At the PET-OMat-S (machine-learned potential) level, ErReAg₄ (space group F-43m) shows a volume of the conventional unit cell (24 atoms) of 454.7 Å³.

At the DFT (r2SCAN) level, AgScIr₂O₆ (space group C2/m) shows a volume of the conventional unit cell (160 atoms) of 1894 Å³.